| Crystal | Space group | System | Theory | Result |
|---|---|---|---|---|
| MgS (magnesium monosulfide) | No. 160 | - | r2SCAN meta-GGA | largest thickness-shear coupling k² 7.4 %; max. e31,f (clamped film) 0.45 C/m²; maximum energy harvesting figure of merit 3.4 GPa |
| witherite (barium carbonate) | - | (101) surface plane, outermost layer 2 O, subsurface BaC, from the bulk band edges | r2SCAN meta-GGA | surface ionization potential 5.34 eV |
| Ca-Pt-Zn-Ga compound Ca₂Pt₃ZnGa₄ | No. 115 | - | r2SCAN meta-GGA | volume 18.7 A^3/atom |
| TaS₂ (tantalum disulphide) | No. 11 | - | r2SCAN meta-GGA | spin polarization P of the electric current (P < 0 for minority spin) 0.00 %; minimum plasma frequency over all directions 1.26 eV; max. eigenvalue of the ω_p tensor 3.10 eV; product of bulk resistivity and electron mean free path 38.3 10⁻¹⁶ Ω m²; resistivity–mean free path product along the most favorable axis 21.4 10⁻¹⁶ Ω m²; ρ × λ (worst-case axis) 92.1 10⁻¹⁶ Ω m² |
| Fe6Al7 | R-3m | - | r2SCAN meta-GGA | volume 13.2 A^3/atom |
| Rb₂SiS₃ | No. 12 | electron transport | r²SCAN with spin–orbit coupling | thermoelectric power (TEP) at 900 K with doping of 1e+18 per cubic centimetre -650 μV/K; thermoelectric power (TEP) at 900 K with doping of 1e+19 per cubic centimetre -452 μV/K; thermoelectric power (TEP) at 900 K with doping of 1e+20 per cubic centimetre -258 μV/K; thermoelectric power (TEP) at 900 K with doping of 1e+21 per cubic centimetre -83 μV/K |
| barium calcium manganese fluoride (BaCaMnF₇) | No. 14 | - | r²SCAN+U shifted to the HSE06 gap | refractive index at 589 nm in a direction 24° from the a axis 1.49; b-axis refractive index at 589 nm 1.55; RI at 589 nm (28° from the c axis) 1.57 |
| cesium thallium iodide (CsTl₂I₃) | No. 164 | lattice parameters set to CsK₂I₃ values | PET-OMAD-S (machine-learned potential) | lowest Γ-point phonon frequency excluding acoustic modes (imaginary reported as negative) 25.26 cm⁻¹ |